Simulation summary

Crystal & Symmetry & System & Method & Remark & Cleaving energy [J/m2] \\
\hline
NbTi2SnS8 & C2 & sheet, 1 layer & rVV10 & - & 0.40 \\
orthorhombic SbAsTe$_3$ & Pnma & two-dimensional (2D) nanosheet, thickness of 2 layers & rVV10 & - & 0.48 \\
Ag2HfCl6 & P-31m & sheet, 3 layers & r2SCAN+rVV10 & - & 0.20 \\
rhombohedral LaHCl$_2$ & R3m & two-dimensional (2D) nanosheet, thickness of 3 layers & r2SCAN+D3(BJ) & - & 0.22 \\
rhombohedral UO$_2$F$_2$ & R$\bar{3}$m & two-dimensional (2D) nanosheet, thickness of 2 layers & r2SCAN+rVV10+SOC & - & 0.22 \\
monoclinic CrPd$_2$O$_6$ & C2/m & two-dimensional (2D) nanosheet, 1 ML & r2SCAN+rVV10 & - & 0.39 \\
orthorhombic ordered MoS$_{1.5}$Se$_{0.5}$ & Pmc2$_1$ & two-dimensional (2D) nanosheet, thickness of 3 layers & HSE06+D3 & - & 0.39 \\
monoclinic PdBr$_3$ & C2/m & two-dimensional (2D) nanosheet, thickness of 2 layers & r2SCAN+D3(BJ)-ATM & doubtful: the cells may differ in a second way, such as a distortion that only some of them made, so their differences needn't come from the stated change & 0.22 \\